Calculated properties

Zr2Pd2Cu [P4/mbm] | r²SCAN | E above hull 143 meV per atom | cohesive energy of the solid 5.13 eV atom⁻¹ | total density of states (TDOS) at EF 0.72 per eV per atom | Sommerfeld parameter γ from the bare DOS at EF 8.50 mJ/(mol K²) | volumetric mass density 8.43 g/cm³
orthorhombic CoMgSi₂ [Cmcm, orthorhombic] | r²SCAN | E above hull 55 meV per atom | cohesive energy of the solid 4.23 eV atom⁻¹ | total density of states (TDOS) at EF 0.33 per eV per atom | Sommerfeld parameter γ from the bare DOS at EF 3.08 mJ/(mol K²) | volumetric mass density 4.26 g/cm³
Sr3Ni2PuO9 [P-3m1] | r2SCAN+U | E above hull 43 meV per atom | total density of states (TDOS) at EF 0.13 per eV per atom | Sommerfeld parameter γ from the bare DOS at EF 4.7 mJ/(mol K²) | volumetric mass density 6.71 g/cm³ | DOS at EF with SOC 0.13 per eV per atom
hexagonal Pt₈LaSrB₂ [P6/mmm, hexagonal] | r²SCAN | E above hull 42 meV per atom | cohesive energy of the solid 6.08 eV atom⁻¹ | total density of states (TDOS) at EF 0.31 per eV per atom | Sommerfeld parameter γ from the bare DOS at EF 8.9 mJ/(mol K²) | volumetric mass density 14.91 g/cm³ | DFT+SOC formation energy -0.748 eV atom⁻¹
orthorhombic Ga₃Ca₂Sr [Cmmm, orthorhombic] | r²SCAN | E above hull 91 meV per atom | cohesive energy of the solid 2.85 eV atom⁻¹ | total density of states (TDOS) at EF 0.47 per eV per atom | Sommerfeld parameter γ from the bare DOS at EF 6.66 mJ/(mol K²) | volumetric mass density 4.02 g/cm³
orthorhombic Ru₂LaPN [Cmcm, orthorhombic] | r²SCAN | E above hull 188 meV per atom | cohesive energy of the solid 5.83 eV atom⁻¹ | total density of states (TDOS) at EF 0.59 per eV per atom | Sommerfeld parameter γ from the bare DOS at EF 6.95 mJ/(mol K²) | volumetric mass density 8.43 g/cm³
monoclinic Sn₂CoZr₂ [C2/m, monoclinic] | r²SCAN | E above hull 75 meV per atom | cohesive energy of the solid 4.97 eV atom⁻¹ | total density of states (TDOS) at EF 0.39 per eV per atom | Sommerfeld parameter γ from the bare DOS at EF 4.55 mJ/(mol K²) | volumetric mass density 7.89 g/cm³ | DFT+SOC formation energy -0.443 eV atom⁻¹
rhombohedral Nb₇Zr [R3̄m, rhombohedral] | r²SCAN | E above hull 46 meV per atom | cohesive energy of the solid 6.29 eV atom⁻¹ | total density of states (TDOS) at EF 1.56 per eV per atom | Sommerfeld parameter γ from the bare DOS at EF 29.52 mJ/(mol K²) | volumetric mass density 8.29 g/cm³
orthorhombic IrRhMnV [Pmmm, orthorhombic] | r²SCAN | E above hull 74 meV per atom | cohesive energy of the solid 5.57 eV atom⁻¹ | total density of states (TDOS) at EF 0.92 per eV per atom | Sommerfeld parameter γ from the bare DOS at EF 8.68 mJ/(mol K²) | volumetric mass density 12.27 g/cm³ | DFT+SOC formation energy -0.450 eV atom⁻¹
tetragonal CoZrSc₂ [P4/mmm, tetragonal] | r²SCAN | E above hull 52 meV per atom | cohesive energy of the solid 4.74 eV atom⁻¹ | total density of states (TDOS) at EF 0.66 per eV per atom | Sommerfeld parameter γ from the bare DOS at EF 6.16 mJ/(mol K²) | volumetric mass density 5.05 g/cm³
orthorhombic InAgCa [Pnma, orthorhombic] | r²SCAN | E above hull 0.0 meV per atom | cohesive energy of the solid 2.91 eV atom⁻¹ | total density of states (TDOS) at EF 0.37 per eV per atom | Sommerfeld parameter γ from the bare DOS at EF 2.61 mJ/(mol K²) | volumetric mass density 5.93 g/cm³
monoclinic Ru₂LiKO₈ [C2/m, monoclinic] | r²SCAN | E above hull 52 meV per atom | cohesive energy of the solid 4.33 eV atom⁻¹ | total density of states (TDOS) at EF 0.59 per eV per atom | Sommerfeld parameter γ from the bare DOS at EF 16.8 mJ/(mol K²) | volumetric mass density 3.32 g/cm³
monoclinic Au₄HfSc [C2/m, monoclinic] | r²SCAN | E above hull 0.0 meV per atom | cohesive energy of the solid 4.78 eV atom⁻¹ | total density of states (TDOS) at EF 0.18 per eV per atom | Sommerfeld parameter γ from the bare DOS at EF 2.52 mJ/(mol K²) | volumetric mass density 15.29 g/cm³ | DFT+SOC formation energy -0.797 eV atom⁻¹
La8AsSe3S4 [R-3m] | r2SCAN+rVV10 | E above hull 5 meV per atom | cohesive energy of the solid 5.91 eV atom⁻¹ | total density of states (TDOS) at EF 0.49 per eV per atom | Sommerfeld parameter γ from the bare DOS at EF 18.4 mJ/(mol K²) | volumetric mass density 6.00 g/cm³
rhombohedral Pt₈MgY₃ [R3m, rhombohedral] | r²SCAN | E above hull 38 meV per atom | cohesive energy of the solid 6.03 eV atom⁻¹ | total density of states (TDOS) at EF 0.42 per eV per atom | Sommerfeld parameter γ from the bare DOS at EF 12.0 mJ/(mol K²) | volumetric mass density 14 g/cm³ | DFT+SOC formation energy -1.058 eV atom⁻¹
tetragonal AgLa₃ [P4/mmm, tetragonal] | r²SCAN | E above hull 20 meV per atom | cohesive energy of the solid 3.78 eV atom⁻¹ | total density of states (TDOS) at EF 1.34 per eV per atom | Sommerfeld parameter γ from the bare DOS at EF 12.64 mJ/(mol K²) | volumetric mass density 6.75 g/cm³